- Be16Pd15Mo [Fm-3m, cubic]: GGA-PBEsol net spin moment 0.00 μ_B/atom